| crystal | symmetry | case | theory | remark | result |
|---|---|---|---|---|---|
| wurtzite-stannite Cu2CdGeS4 | Pmn21 | - | r²SCAN+D3 | - | heat of formation -0.51 eV atom⁻¹ |
| La2Cu2O2TeS | P4mm, No. 99 | F_Te | r²SCAN with HSE06 band edges | - | ZPL (e⁻ capture at q = +1) 1.46 eV; lattice relaxation energy for electron capture by the +1 charge state 1.00 eV; ⟨ħω⟩ (e⁻ capture, initial q = +1) 10 meV; lower bound to the Huang-Rhys S factor for electron capture at a centre in charge state +1 100.7; classical nonradiative multiphonon (NMP) barrier for electron capture in charge state +1 0.05 eV |
| Fd-3m YIr2(111) on C2/c Ta2O5(110) | - | - | r²SCAN+rVV10 with HSE06 band edges | this method failed a lab check: a barrier's change between two metals on one substrate | electron Schottky barrier 0.69 eV; hole Schottky barrier 4.00 eV |
| TaPNCl7 | P2_1/c, No. 14 | - | r²SCAN+rVV10 shifted to the HSE06 gap | - | energy at which direct absorption first reaches 1 per micrometre 4.45 eV; computed offset of the absorption onset above the band gap 0.03 eV; energy at which direct absorption first reaches 10 per micrometre 4.67 eV; α_dir(589 nm) 0.00 per μm; ideal solar conversion efficiency of a 0.5 micron thick PV cell without phonon-assisted absorption 0.0 % |
| Mn2ThO6 | C2/m, No. 12 | - | r²SCAN+U | - | Mn–O nearest-neighbor distance 1.84 angstrom; Th–O nearest-neighbor distance 2.32 angstrom |
| Rb4TlY3O8 | R-3m, No. 166 | - | r²SCAN | - | me* (∥ ab) 0.34 m0; electron mass parallel to the c-axis 0.61 m0 |
| C10H6BrN3S | P-1, No. 2 | - | r²SCAN+rVV10 | - | stiffness coefficient c11 30.0 GPa; stiffness coefficient c12 5.4 GPa; stiffness coefficient c13 6.0 GPa; stiffness coefficient c22 15.2 GPa; stiffness coefficient c23 11.9 GPa; stiffness coefficient c33 17.0 GPa |
| CeU2O7 | C2/m, No. 12 | - | HSE06 | - | maximum magnitude of the atomic-sphere moment μ(U) 0.85 Bohr magnetons |